{"formula": "AuOSY", "sg": "P2221, no. 17", "xc": "r²SCAN", "shear modulus [GPa]": 17.9, "Young's modulus [GPa]": 49.5, "Poisson ratio": 0.38, "density [g/cm³]": 6.54, "hydrostatic bulk modulus [GPa]": 68.0, "universal anisotropy index": 16}
{"formula": "BaMg5As4 (barium magnesium arsenide)", "sg": "P-3m1, no. 164", "xc": "r²SCAN", "shear modulus [GPa]": 27.8, "Young's modulus [GPa]": 71.1, "Poisson ratio": 0.28, "density [g/cm³]": 3.86, "hydrostatic bulk modulus [GPa]": 53.7, "universal anisotropy index": 0.70}
{"formula": "IrIn4S2 (iridium indium sulfide)", "sg": "C2/m, no. 12", "xc": "r2SCAN+rVV10", "shear modulus [GPa]": 24.3, "Young's modulus [GPa]": 62.0, "Poisson ratio": 0.28, "density [g/cm³]": 7.16, "hydrostatic bulk modulus [GPa]": 39.9, "universal anisotropy index": 1.5}
{"formula": "O8SeTi3", "sg": "P1, no. 1", "xc": "r²SCAN", "shear modulus [GPa]": 41.2, "Young's modulus [GPa]": 106, "Poisson ratio": 0.29, "density [g/cm³]": 3.74, "hydrostatic bulk modulus [GPa]": 75.8, "universal anisotropy index": 1.0}
{"formula": "Zr5TiN6 (zirconium titanium nitride)", "sg": "C2/m, no. 12", "xc": "r²SCAN", "shear modulus [GPa]": 156, "Young's modulus [GPa]": 391, "Poisson ratio": 0.25, "density [g/cm³]": 6.97, "hydrostatic bulk modulus [GPa]": 263, "universal anisotropy index": 0.31}
{"formula": "Mn-Co compound Mn5Co2", "sg": "R-3m, no. 166", "xc": "r²SCAN", "shear modulus [GPa]": 55}
{"formula": "Ta3NbN4", "sg": "P-6m2", "xc": "r²SCAN", "shear modulus [GPa]": 251, "Young's modulus [GPa]": 608}
{"formula": "Ti6SiSb2", "sg": "P-62m", "xc": "r²SCAN", "shear modulus [GPa]": 65.2, "Young's modulus [GPa]": 167, "Poisson ratio": 0.28, "density [g/cm³]": 5.80, "hydrostatic bulk modulus [GPa]": 126, "universal anisotropy index": 0.08}